{"compound": "C₂₀H₂₄CdCl₂N₄O₁₀", "space_group": "P1̄", "method": "r²SCAN+rVV10 shifted to the HSE06 gap", "theoretical absorption onset energy minus bandgap [eV]": 0.05, "E_onset (direct absorption, α = 10/μm) [eV]": 2.85, "direct-transition absorption coefficient α(589 nm) [per μm]": 0.00, "η_max of an ideal 0.5 μm thick solar cell (direct transitions only) [%]": 7.0}
{"compound": "BaRuGe₂", "space_group": "P2₁/m", "method": "DFT-r2SCAN", "Ba 5p electron count per atom (filled states)": 5.9, "barycentre of the filled part of the Ba 5p band referenced to the Fermi energy [eV]": -13.18, "Ru 4d electron count per atom (filled states)": 7.6, "barycentre of the filled part of the Ru 4d band referenced to the Fermi energy [eV]": -2.12, "Ge 4s electron count per atom (filled states)": 1.5, "barycentre of the filled part of the Ge 4s band referenced to the Fermi energy [eV]": -8.41}